Formula; Symmetry; Method; Result
Co3Rh2PtNi2; Cm; PBEsol+DMFT; electronic specific-heat coefficient γ 127.04 mJ/(mol K²)
Ba3CrN3; P63/m; r2SCAN; "heat capacity at constant volume (50 K) 53.2 J/(mol K); heat capacity at constant volume (100 K) 95.2 J/(mol K); heat capacity at constant volume (200 K) 130.9 J/(mol K); heat capacity at constant volume (298 K) 147.0 J/(mol K); heat capacity at constant volume (600 K) 165.2 J/(mol K); heat capacity at constant volume (1000 K) 170.8 J/(mol K)"
HgCe2K3S6; C2/m; r2SCAN+rVV10; "energy above the convex hull 40 meV per atom; cohesion energy 4.20 eV atom⁻¹; N(E_F) 0.89 per eV per atom; Sommerfeld constant without mass enhancement 25.3 mJ/(mol K²); D_calc 4.10 g cm⁻³; formation energy per atom including spin-orbit coupling -1.643 eV atom⁻¹"
Au5Pt3La4; Pm; r2SCAN; "energy above the convex hull 1 meV per atom; cohesion energy 5.16 eV atom⁻¹; N(E_F) 0.44 per eV per atom; Sommerfeld constant without mass enhancement 12.5 mJ/(mol K²); D_calc 12.81 g cm⁻³; formation energy per atom including spin-orbit coupling -0.980 eV atom⁻¹"
NiAlSb; P3m1; PET-MAD, harmonic, on a structure that the potential relaxed and DFT didn't; "upper-to-lower edge frequency ratio of the lowest phonon band gap (machine-learning potential, 1 if no gap) 1; ZPE (MLIP) 34.4 meV per atom; S_vib (298 K, MLIP) 100.5 J/(mol K)"
UIn2TlTe4; P2/m; r2SCAN+rVV10; "energy above the convex hull 89 meV per atom; cohesion energy 3.51 eV atom⁻¹; N(E_F) 0.34 per eV per atom; Sommerfeld constant without mass enhancement 6.40 mJ/(mol K²); D_calc 7.29 g cm⁻³; formation energy per atom including spin-orbit coupling -0.524 eV atom⁻¹"
LaGaN; R-3m; r2SCAN; "energy above the convex hull 0.0 meV per atom; cohesion energy 5.03 eV atom⁻¹; N(E_F) 0.03 per eV per atom; Sommerfeld constant without mass enhancement 0.24 mJ/(mol K²); D_calc 6.39 g cm⁻³"
ReNb2B2; P4/mbm; r2SCAN, harmonic, at constant volume; r²SCAN-calculated harmonic lattice heat capacity C_v at 298 K 98.0 J/(mol K)